Calculated properties

- Li4UO5 (I4/m), interstitial O: r2SCAN with HSE06 band edges (+1/+2) thermodynamic transition level below the conduction band edge 3.98 eV, (0/+1) thermodynamic transition level above the valence band edge 0.76 eV, (0/+1) thermodynamic transition level below the conduction band edge 3.27 eV, (-2/0) thermodynamic transition level above the valence band edge 3.04 eV, (-2/0) thermodynamic transition level below the conduction band edge 0.99 eV
- monoclinic aluminum selenide (Al₂Se₃) (Cc), substitutional titanium on the aluminum site (Ti_Al), on the 4a site, fractional coordinates 0.03, 0.25, 0.5: DD-RSH-CAM (0/+1) thermodynamic transition level below the conduction band edge 3.05 eV, (-1/0) thermodynamic transition level above the valence band edge 2.30 eV